crystal, space group, case, functional, remark, result
beta-calcium borohydride, P4_2/m, -, r²SCAN, -, hole mass (in the ab plane) 1.1 m_e; hole mass (along c) 1.5 m_e
LaAgSeTe, R-3m, "substitutional Bi impurity at the Se site, on 1 of 8 sublattice sites", GGA-PBEsol, "doubtful: the moment doesn't fit the electron count, so bands are partly filled on this k-mesh", net spin moment of the cell 0.779 μB; largest spin moment on one atom 0.177 μB
amorphous Si33.7Al7.4O19.4N39.4, -, -, r2SCAN+rVV10, a learned potential made the glass, density 2.96 g/cm³
ThNi2Si2(100) surface, P4/nmm, spin-unpolarized, r²SCAN, -, work function 3.93 eV